larnite (Ca<sub>2</sub>SiO<sub>4</sub>); r2SCAN; Frohlich coupling (hole): 12; Frohlich coupling (electron): 2.6
Heusler TiCo<sub>2</sub>Ga; PBEsol (remark: without LO-TO splitting); highest zone-center phonon frequency: 270 cm-1
CaIn<sub>2</sub>Bi<sub>3</sub> [C2/c]; r2SCAN+rVV10; mean Bader basin volume (Ca): 15.0 Å³; mean Bader basin volume (In): 26.9 Å³; mean Bader basin volume (Bi): 35.2 Å³
ScFe<sub>3</sub>Si<sub>2</sub> [Pmmn]; r2SCAN; density: 5.50 g/cm³; energy above competing phases: 38 meV/atom; cohesive energy: 5.00 eV/atom; states at Fermi level: 0.46 per eV per atom
cuprite (Cu<sub>2</sub>O); Boltzmann equation in r2SCAN; share of the lattice thermal conductivity that is tunnelling between modes at 300 K by the Boltzmann equation in r2SCAN: 5.74 %; ratio of the best direction's lattice thermal conductivity to the worst's at 300 K by the Boltzmann equation in r2SCAN: 1.00; lattice thermal conductivity in its worst direction at 300 K by the Boltzmann equation in r2SCAN: 3.86 W/(m K); mean width of the phonons, as a share of their frequency, at 300 K by the Boltzmann equation in r2SCAN: 3.46 %; mean lattice thermal conductivity at 300 K by the Boltzmann equation in r2SCAN: 3.86 W/(m K); vs lab value: thermal conductivity = 0.0558 W/(cm K) (299.6 K, 99.96% pure, large single crystal)
Zn<sub>2</sub>GeAs<sub>3</sub> [Cc]; r2SCAN; elastic constant (C46): -4.6 GPa
HfZrMoTe<sub>2</sub> [I4mm]; r2SCAN+D4; net magnetic moment: 0.00 μB/atom
6H-SiC(000-1)–YNi interface; r2SCAN with HSE06 band edges (remark: this method failed its lab check); electron barrier: 1.45 eV; hole barrier: 1.46 eV